Computed values

Q: What does r²SCAN give for the (021) face of La₈Sc₇GaO₂₄ (space group P1̄, no. 2)?
A: The surface energy is 1.2 J/m2.

Task: estimate the r2SCAN+rVV10 result for Ba₆Pt₂Br₃Cl (space group C2/m, no. 12).
Answer: electrons per atom (filled shells, Ba 5p) 5.9, band centre from the Fermi level (filled shells, Ba 5p) -14.64 eV, electrons per atom (filled shells, Pt 5d) 9.5, band centre from the Fermi level (filled shells, Pt 5d) -3.22 eV, electrons per atom (filled shells, Br 4p) 5.8 and band centre from the Fermi level (filled shells, Br 4p) -5.89 eV